First-principles data

With r²SCAN+rVV10, we obtain for Ba2PtAs2 (space group C2/m, monoclinic) a unit cell volume of 570.4 Å³, a number of atoms in the cell of 20 and a volume per atom of 28.52 Å³.
Calculations on VMo3Co4Si4 (space group P-43m, cubic) with PBE yield a unit cell volume (12 atoms) of 167.9 Å³.
With PBEsol, we obtain for TaNbB2 (space group Cc) a unit cell volume of 356.6 Å³, a number of formula units Z of 8 and a volume per atom of 11.15 Å³.
Calculations on MgCdSn2O6 (space group R3, rhombohedral) with PET-OMAD-S+D3(BJ) (machine-learned potential) yield a cell volume (hexagonal axes) of 356.1 Å³, a number of formula units Z of 3 and a volume per atom of 11.87 Å³.
Calculations on PtNi2In (space group I-4m2) with rMS-RPBEl yield a unit-cell volume of 111.4 Å³ and a number of formula units Z of 2.
With r2SCAN, we obtain for Hf4CuN2 (space group Cmcm, orthorhombic) a cell volume V of 409.6 Å³ and a number of atoms in the cell of 28.
Calculations on Zr2Al (space group I4/mcm, tetragonal) with HISS yield a conventional cell volume of 252.8 Å³ and a number of atoms in the cell of 12.
With PBEsol, we obtain for Au4NF (space group P-43m, cubic) (remark: doubtful) a unit cell volume (6 atoms) of 108.9 Å³.